DFT results

## (11-20)-oriented AlInBP3 surface [P3m1], film thickness 5.6 Å
DFT-HSE06 results
CBM depth below vacuum: 4.11 eV

## Cd2HgS3 [Cmc21]
r²SCAN+rVV10 and r²SCAN results
remark: signs depend on the cell's orientation
piezoelectric stress constant (e15): 0.27 C m⁻²
piezoelectric stress constant (e24): 0.27 C m⁻²
piezoelectric stress constant (e31): 0.33 C m⁻²
piezoelectric stress constant (e32): 0.34 C m⁻²
piezoelectric stress constant (e33): -0.56 C m⁻²

## Bi2PbCs2 [C2/m]
r²SCAN+rVV10 results
volumetric mass density: 6.77 g/cm3
formation energy with respect to competing phases: 32 meV atom⁻¹
crystal binding energy relative to isolated atoms: 2.38 eV/atom

## EuLiP4O12 [C2/c]
DFT-r2SCAN results
magnetic moment at the Eu site: 5.93 μB

## hexagonal BN, Vac(N)–B(N) complex
DFT-r2SCAN results
complex binding energy (energy released on pairing) for B(N)[0] + Vac(N)[+1] → (B(N)-Vac(N))[+1]: 0.82 eV
complex binding energy (energy released on pairing) for B(N)[0] + Vac(N)[0] → (B(N)-Vac(N))[0]: 2.00 eV

## ZnMgYLa [P4mm]
DFT-r2SCAN results
main component V_zz of the EFG tensor at La: -7.04 ×10²¹ V/m²
(V_xx − V_yy)/V_zz at the La site: 0.00
absolute value of the nuclear quadrupole coupling constant of lanthanum: 35.1 MHz
highest-frequency La NQR line: 7.51 MHz
main component V_zz of the EFG tensor at Y: 2.74 ×10²¹ V/m²
(V_xx − V_yy)/V_zz at the Y site: 0.00

## CdZnBe4Se6 [P1]
rSCAN results
CBM effective mass: 0.39 m0

## Bi2BaO4 [C2/m], holes in the valence band
HSE06 + SOC results
thermopower S with 1e+18 carriers/cm³ at 600 K: 757 μV K⁻¹
thermopower S with 1e+19 carriers/cm³ at 600 K: 558 μV K⁻¹
thermopower S with 1e+20 carriers/cm³ at 600 K: 360 μV K⁻¹
thermopower S with 1e+21 carriers/cm³ at 600 K: 162 μV K⁻¹

## zircon (ZrSiO4), P(Si)
r²SCAN with HSE06 band edges results
number of singly occupied orbitals in the +1 charge state: 0.00
number of singly occupied orbitals in the 0 charge state: 1
number of singly occupied orbitals in the -1 charge state: 0.00

## Ba7ZrB6O18 [R-3]
r²SCAN shifted to the HSE06 gap results
n_∞: 1.74
high-frequency relative permittivity: 3.04
refractive index at 589 nm: 1.76
birefringence Δn at long wavelengths: 0.006
Δn at 589 nm: 0.007
Abbe value: 53

## Ga2TeS2 [I41md], T/K = 300
r²SCAN+rVV10 results
frequency below which phonons contribute 50% of κ_L: 27 cm⁻¹
frequency below which phonons contribute 90% of κ_L: 88 cm⁻¹

## UNiBaS3 [Cmcm]
DFT-r2SCAN results
E_form: -1.78 eV/atom